{"compound": "ilmenite-type MgSnO3", "method": "GGA-PBEsol", "unit-cell volume (hexagonal axes, Z = 6) [Å³]": 340.4, "volume per atom [Å³]": 11.35}
{"compound": "MnP-type PdGe", "method": "HSE06+D3", "unit-cell volume [Å³]": 122.2, "number of atoms in the cell": 8, "volume per atom [Å³]": 15.28}
{"compound": "C8H6Br2O4", "space_group": "P2_1/c", "method": "r2SCAN+rVV10", "unit-cell volume [Å³]": 449.6, "number of formula units Z": 2, "volume per atom [Å³]": 11.24}
{"compound": "NaI", "space_group": "Pm-3m", "method": "GGA-PBE", "unit-cell volume [Å³]": 67.07, "number of formula units Z": 1}
{"compound": "BaPa2O6", "space_group": "Pnma", "method": "r²SCAN", "unit-cell volume [Å³]": 624.6, "number of atoms in the cell": 36}
{"compound": "YAg3Cl6", "space_group": "R-3", "method": "r2SCAN+rVV10", "unit-cell volume (hexagonal axes, Z = 3) [Å³]": 738.0}
{"compound": "NaLiS2", "space_group": "P63/mmc", "method": "DFT-LDA", "unit-cell volume [Å³]": 143.0, "number of atoms in the cell": 8, "volume per atom [Å³]": 17.87}
{"compound": "B1 CaTe", "method": "PET-MAD-S 1.6 (machine-learned potential)", "unit-cell volume [Å³]": 260.4, "number of formula units Z": 4}
{"compound": "Rb4Cd4O2Se3S", "space_group": "P1", "method": "MACE-MPA-0 (machine-learned potential)", "unit-cell volume (Z = 1) [Å³]": 389.7}
{"compound": "YAg2Al3", "space_group": "P6/mmm", "method": "r²SCAN", "unit-cell volume (6 atoms) [Å³]": 111.8}
{"compound": "NaGeAs", "space_group": "P6_3mc", "method": "r²SCAN", "unit-cell volume (Z = 2) [Å³]": 140.1, "volume per atom [Å³]": 23.35}
{"compound": "Pb2HfTiO6", "space_group": "R3m", "method": "GGA-PBEsol", "unit-cell volume (hexagonal axes) [Å³]": 394.7, "number of formula units Z": 3, "volume per atom [Å³]": 13.16}
{"compound": "Bi2Pt2AuTe4", "space_group": "Pbca", "method": "r2SCAN+D4", "unit-cell volume (Z = 4) [Å³]": 918.4, "volume per atom [Å³]": 25.51}
{"compound": "RbCoO6I", "space_group": "P312", "method": "GGA-PBEsol", "unit-cell volume [Å³]": 137.6, "number of atoms in the cell": 9}
{"compound": "Mg2MnRuN4", "space_group": "C2/m", "method": "r²SCAN", "unit-cell volume [Å³]": 300.5, "number of atoms in the cell": 32, "volume per atom [Å³]": 9.390}
{"compound": "rock-salt InP", "method": "WC", "unit-cell volume (Z = 4) [Å³]": 164.2, "volume per atom [Å³]": 20.53}